First-principles data

AuGeSc (P-6m2, no. 187) was studied in DFT-r2SCAN, where its cell volume V equals 111.6 Å³ and its number of formula units Z equals 2.
SrRh4Si3 (P4/mmm) was studied in DFT-r2SCAN, where its cell volume equals 133.3 Å³, its number of formula units Z equals 1 and its volume per atom equals 16.66 Å³.
B4NNaO2Sc4 (P-3m1, no. 164) was studied in DFT-r2SCAN, where its unit cell volume (12 atoms) equals 129.8 Å³.
Cs2RbI3 (P-3m1) was studied in DFT-PBEsol, where its unit cell volume (Z = 1) equals 267.4 Å³ and its volume per atom equals 44.56 Å³.
Sc3Au (Pm-3n) was studied in r²SCAN+SOC, where its volume of the unit cell equals 165.7 Å³ and its number of formula units Z equals 2.
Within r²SCAN+rVV10, Mn15Sb16Sr8Y (Cm, no. 8) is found to have a volume of the unit cell (Z = 2) of 2259 Å³.
O48OsSn16Ti7 (Cmmm, no. 65) was studied in DFT-HSE06, where its conventional cell volume equals 1652 Å³ and its number of atoms in the cell equals 144.
CaGe2S3 (I4/mmm, no. 139) was studied in DFT-HSE06, where its conventional cell volume (Z = 2) equals 252.6 Å³.
Within DFT-PBE, Hf3C2 (R3m) is found to have a unit cell volume (hexagonal axes) of 225.9 Å³, a number of atoms in the cell of 15 and a volume per atom of 15.06 Å³.
Within vdW-DF-cx, spinel cadmium indate is found to have a conventional cell volume (Z = 8) of 797.3 Å³ and a volume per atom of 14.24 Å³.
CaLuSSe (R3m, no. 160) was studied in DFT-r2SCAN, where its cell volume V (hexagonal axes) equals 267.0 Å³, its number of formula units Z equals 3 and its volume per atom equals 22.25 Å³.
C4NbSi3 (R3m, no. 160) was studied in DFT-PBEsol, where its volume of the conventional unit cell (hexagonal axes, 24 atoms) equals 269.8 Å³.
Within MACE-MPA-0 (machine-learned potential), Cu2Si (P-62m, no. 189) is found to have a unit-cell volume (9 atoms) of 111.0 Å³.
Within DFT-r2SCAN, C2HfTi3 (Pm, no. 6) is found to have a unit cell volume (6 atoms) of 84.07 Å³ and a volume per atom of 14.01 Å³.
FeP3Ru (Cmc21, no. 36) was studied in r²SCAN+rVV10, where its cell volume equals 275.2 Å³, its number of atoms in the cell equals 20 and its volume per atom equals 13.76 Å³.
Within MACE-MPA-0 (machine-learned potential), Ga2Ge3Hf5 (R-3m, no. 166) is found to have a cell volume (hexagonal axes) of 611.4 Å³, a number of atoms in the cell of 30 and a volume per atom of 20.38 Å³.
Within DFT-PBEsol, HfO6Pb2Ru (Fm-3m, no. 225) is found to have a volume of the unit cell (40 atoms) of 516.6 Å³.
O2SnZn (C2/m, no. 12) was studied in rev-vdW-DF2, where its conventional cell volume equals 247.1 Å³ and its number of atoms in the cell equals 16.
Within DFT-r2SCAN, Ta2Ti3WMo10 (Pmmm) is found to have a volume of the conventional unit cell (16 atoms) of 253.9 Å³.
Within DFT-r2SCAN, B2BaRh3 (P6/mmm, no. 191) is found to have a cell volume (Z = 1) of 84.48 Å³ and a volume per atom of 14.08 Å³.
Cu2O2Sr (I41/amd, no. 141) was studied in DFT-r2SCAN, where its unit cell volume equals 291.8 Å³ and its number of formula units Z equals 4.
AsCa2ClMg2Te2 (Imm2, no. 44) was studied in DFT (LDA), where its cell volume (16 atoms) equals 417.4 Å³.
Within PET-OMAD-S (machine-learned potential), Au4Si (I4/m, no. 87) is found to have a unit-cell volume of 165.7 Å³ and a number of formula units Z of 2.
Within DFT-r2SCAN, Cd3S4Sn (Pm-3m, no. 221) is found to have a unit cell volume (Z = 1) of 169.8 Å³.